Computed values

Task: estimate the LDA result for hexagonal NiSe in P63/mmc.
Answer: cell volume V 57.31 Å³, number of formula units Z 2 and volume per atom 14.33 Å³

Task: estimate the optB88-vdW result for tantalum diselenide (TaSe2) in P6_3/mmc.
Answer: cell volume V (Z = 2) 138.2 Å³

Q: What does r²SCAN give for Ga2Mg2Lu in I4/mmm?
A: The cell volume V (10 atoms) is 205.3 Å³.

Task: estimate the HSE06 result for Li2Cd2GePo5 in C2.
Answer: cell volume V 701.6 Å³, number of atoms in the cell 20 and volume per atom 35.08 Å³

Task: estimate the HSE06 result for praseodymium indate (PrInO3) in Pnma.
Answer: cell volume V (Z = 4) 276.0 Å³ and volume per atom 13.80 Å³

Q: What does r²SCAN give for Ca2C in Pnma?
A: The cell volume V is 228.6 Å³ and the number of formula units Z is 4.

Task: estimate the PBE result for In3AlAs2Sb2 in Fmm2.
Answer: cell volume V 1009 Å³ and number of formula units Z 4

Q: What does vdW-DF2 give for SnGe4Si7 in P3m1?
A: The cell volume V (Z = 1) is 289.3 Å³ and the volume per atom is 24.10 Å³.

Q: What does r2SCAN+rVV10 give for Na2GeS3 in Cc?
A: The cell volume V (24 atoms) is 582.7 Å³ and the volume per atom is 24.28 Å³.

Q: What does BEEF-vdW give for beta-cadmium tellurite in Pnma?
A: The cell volume V is 1289 Å³ and the number of atoms in the cell is 80.

Q: What does LDA give for TiNbCN in P3m1?
A: The cell volume V (4 atoms) is 40.11 Å³.

Q: What does PBE give for Cs3La3Si2I4 in Cc?
A: The cell volume V is 2213 Å³ and the number of formula units Z is 4.

Task: estimate the PET-OMat-S (machine-learned potential) result for SnSi3CGe3 in Pm.
Answer: cell volume V 161.7 Å³ and number of formula units Z 1

Task: estimate the PBE result for α-zirconium.
Answer: cell volume V (2 atoms) 46.80 Å³

Q: What does r²SCAN give for Sc4In2AlN7 in I4mm?
A: The cell volume V is 320.9 Å³ and the number of formula units Z is 2.

Task: estimate the vdW-DF-cx result for AgGa2PSe2 in I-4m2.
Answer: cell volume V 285.7 Å³ and number of atoms in the cell 12

Task: estimate the PBEsol result for SnCuZr6 in Pm-3.
Answer: cell volume V 163.6 Å³ and number of atoms in the cell 8

Task: estimate the PBEsol result for SnLiBr3 in P2_1/m.
Answer: cell volume V (10 atoms) 310.5 Å³

Task: estimate the r²SCAN result for barium yttrium oxide (BaY2O4) in Fd-3m.
Answer: cell volume V (56 atoms) 986.9 Å³

Task: estimate the PBE result for δ-SnAu.
Answer: cell volume V (Z = 2) 95.56 Å³ and volume per atom 23.89 Å³

Q: What does SOGGA give for ordered Zn0.5Hg0.5As2 in F222?
A: The cell volume V (24 atoms) is 540.9 Å³.

Task: estimate the r2SCAN+D3 result for strontium selenogallate (SrGa2Se4) in I-4.
Answer: cell volume V 380.5 Å³, number of formula units Z 2 and volume per atom 27.18 Å³

Q: What does r²SCAN give for barium bromate (Ba(BrO3)2) in C2/c?
A: The cell volume V (Z = 4) is 653.8 Å³.

Q: What does PBEsol give for platinum (Pt) in R-3m?
A: The cell volume V (hexagonal axes, 9 atoms) is 135.8 Å³ and the volume per atom is 15.09 Å³.